Simulation summary

Task: estimate the r²SCAN result for double perovskite Ca3OsO6.
Answer: elastic stiffness C11 204 GPa, elastic stiffness C12 106 GPa, elastic stiffness C13 77.7 GPa, elastic stiffness C22 235 GPa, elastic stiffness C23 79.7 GPa and elastic stiffness C33 218 GPa

Q: What does r²SCAN give for Sc3Ir2Ga4 (space group C2/m)?
A: The elastic stiffness C46 is -7.9 GPa.

Task: estimate the r²SCAN result for BaCu2Ge3O9·H2O (space group Cmcm).
Answer: elastic stiffness C44 51.7 GPa, elastic stiffness C55 35.9 GPa and elastic stiffness C66 46.3 GPa

Task: estimate the r²SCAN result for MnIr3Zn2 (space group Cmmm).
Answer: elastic stiffness C44 145 GPa, elastic stiffness C55 142 GPa and elastic stiffness C66 60.5 GPa

Q: What does r²SCAN give for MgPdPt4As (space group P4/mmm)?
A: The elastic stiffness C11 is 272 GPa, the elastic stiffness C12 is 176 GPa, the elastic stiffness C13 is 141 GPa, the elastic stiffness C33 is 266 GPa, the elastic stiffness C44 is 71.6 GPa and the elastic stiffness C66 is 119 GPa.

Task: estimate the r²SCAN result for MgAl3Ge3 (space group R-3).
Answer: elastic stiffness C15 -6.1 GPa

Q: What does r²SCAN give for Ti3GaC (space group P4/mbm)?
A: The elastic stiffness C11 is 292 GPa, the elastic stiffness C12 is 97.5 GPa, the elastic stiffness C13 is 98.3 GPa, the elastic stiffness C33 is 310 GPa, the elastic stiffness C44 is 84.3 GPa and the elastic stiffness C66 is 138 GPa.

Q: What does r²SCAN give for Ti8MnGa2 (space group Immm)?
A: The elastic stiffness C11 is 228 GPa, the elastic stiffness C12 is 60.0 GPa, the elastic stiffness C13 is 68.2 GPa, the elastic stiffness C22 is 173 GPa, the elastic stiffness C23 is 58.9 GPa and the elastic stiffness C33 is 198 GPa.

Task: estimate the r²SCAN+rVV10 result for CrTi2S6 (space group C2/m).
Answer: elastic stiffness C44 29.5 GPa, elastic stiffness C55 28.7 GPa, elastic stiffness C66 22.2 GPa, elastic stiffness C15 17.3 GPa, elastic stiffness C25 1.3 GPa and elastic stiffness C35 27.8 GPa

Task: estimate the r²SCAN result for Ag2TeO5 (space group Cc).
Answer: elastic stiffness C44 22.7 GPa, elastic stiffness C55 68.1 GPa, elastic stiffness C66 31.7 GPa, elastic stiffness C15 25.0 GPa, elastic stiffness C25 22.0 GPa and elastic stiffness C35 -19.2 GPa

Task: estimate the r²SCAN result for KNa(O2)3 (space group P-1).
Answer: elastic stiffness C24 1.7 GPa, elastic stiffness C25 0.1 GPa, elastic stiffness C26 -7.2 GPa, elastic stiffness C34 0.6 GPa, elastic stiffness C35 3.1 GPa and elastic stiffness C36 3.6 GPa

Task: estimate the r²SCAN+rVV10 result for C2H6ClCuN7 (space group P21/c).
Answer: elastic stiffness C11 30.2 GPa, elastic stiffness C12 9.1 GPa, elastic stiffness C13 12.1 GPa, elastic stiffness C22 24.9 GPa, elastic stiffness C23 12.9 GPa and elastic stiffness C33 29.8 GPa